DFT results

crystal & symmetry & method & result \\
\hline
ilmenite-type sodium manganese trichloride & - & MACE-MPA-0 (machine-learned potential) & unit cell volume (hexagonal axes, Z = 6) 720.5 Å³ \\
Sr2ScRhO6 & P21/c & r2SCAN & cell volume V 252.0 Å³; number of formula units Z 2 \\
KHf3O2N2 & No. 166 & r2SCAN+rVV10 & unit cell volume (hexagonal axes, Z = 3) 302.6 Å³ \\
HfNb3Ru2 & No. 123 & MACE-MPA-0 (machine-learned potential) & volume of the unit cell (Z = 1) 103.4 Å³ \\
simple cubic antimony & - & PBEsol & unit cell volume (1 atom) 28.75 Å³ \\
ZrAg2Si2 & No. 69 & optPBE-vdW & volume of the conventional unit cell 350.5 Å³; number of formula units Z 4 \\
Ag2MgGeTe4 & No. 7 & HSE06 & unit cell volume 514.1 Å³; number of atoms in the cell 16 \\
RuReO4 & No. 13 & r2SCAN & cell volume V 124.2 Å³; number of formula units Z 2 \\
Sc2GeB2 & Cmmm & r2SCAN & conventional cell volume 131.6 Å³; number of formula units Z 2 \\
AgScTe2 & No. 164 & r2SCAN+rVV10 & volume of the conventional unit cell (4 atoms) 104.5 Å³ \\
KRb3Li4Te4 & P-1 & PET-OMat-S+D3(BJ) (machine-learned potential) & cell volume V 725.4 Å³; number of formula units Z 2; volume per atom 30.22 Å³ \\
Mg7Sn9F48 & No. 148 & r2SCAN & conventional cell volume (hexagonal axes, Z = 3) 2648 Å³; volume per atom 13.79 Å³ \\
chalcopyrite lithium indium telluride & - & PBEsol & unit cell volume 518.8 Å³; number of atoms in the cell 16 \\
CuSn5Sb4 & I4/mmm & r2SCAN & volume of the conventional unit cell 544.5 Å³; number of formula units Z 2 \\
L12 Ni3Ge & - & PBEsol & volume of the conventional unit cell 43.83 Å³; number of atoms in the cell 4 \\
Pt3Cu & No. 47 & AM05 & cell volume V 56.61 Å³; number of atoms in the cell 4 \\
Cs2PbGe & No. 112 & r2SCAN & unit cell volume 2948 Å³; number of atoms in the cell 64; volume per atom 46.07 Å³ \\
In3GaSbPAs2 & Cm & HISS & unit cell volume 436.1 Å³; number of formula units Z 2; volume per atom 27.26 Å³ \\
Sn4S4SeTe3 & P3m1 & rev-vdW-DF2 & unit cell volume 320.7 Å³; number of formula units Z 1 \\
PaNi2H6 & No. 191 & r2SCAN & cell volume 67.95 Å³; number of atoms in the cell 9 \\
ordered Hf0.75Zr0.25O2 & No. 38 & r2SCAN & volume of the unit cell (24 atoms) 267.5 Å³ \\
MnCoAlSi & No. 47 & r2SCAN & volume of the unit cell 44.44 Å³; number of formula units Z 1; volume per atom 11.11 Å³ \\
Li2TaNbO6 & No. 38 & PBEsol & unit-cell volume 276.8 Å³; number of formula units Z 2; volume per atom 13.84 Å³ \\
La2ScAg & No. 99 & vdW-DF & unit cell volume 119.4 Å³; number of atoms in the cell 4 \\
In3AlAs4 & No. 38 & PET-OMat-S+D3(BJ) (machine-learned potential) & unit cell volume 432.1 Å³; number of formula units Z 2; volume per atom 27.01 Å³ \\
Si2C3 & R3m & LDA & unit cell volume (hexagonal axes) 273.5 Å³; number of atoms in the cell 30 \\
TlAlP4O12 & No. 12 & r2SCAN & volume of the conventional unit cell 1033 Å³; number of atoms in the cell 72 \\
quicklime (CaO) & No. 136 & SevenNet-0 (machine-learned potential) & unit cell volume 150.8 Å³; number of atoms in the cell 8; volume per atom 18.85 Å³ \\
TiAgAl & No. 194 & r2SCAN & unit cell volume 98.90 Å³; number of atoms in the cell 6; volume per atom 16.48 Å³ \\
HgBiO2 & No. 166 & PBE+D3(BJ) & unit cell volume (hexagonal axes, Z = 3) 235.1 Å³ \\
Sc3Cd2AgSn3 & Amm2 & SevenNet-0 (machine-learned potential) & conventional cell volume (Z = 2) 413.3 Å³ \\
Cr2ZnC & No. 194 & r2SCAN & unit-cell volume 90.40 Å³; number of formula units Z 2 \\